rubidium cerium neptunium sulfide (Rb3Ce2NpS6) (No. 12)
functional: r²SCAN+rVV10
occupation n_5f per Np atom: 4.2
Np 5f-band center vs. VBM (occupied states): -0.78 eV
occupation n_3p per S atom: 4.8
S 3p-band center vs. VBM (occupied states): -3.14 eV